DFT results

C$_{5}$H$_{6}$N$_{4}$O in No. 4; r2SCAN+D3(BJ); cell volume 559.6 Å³; number of formula units Z 4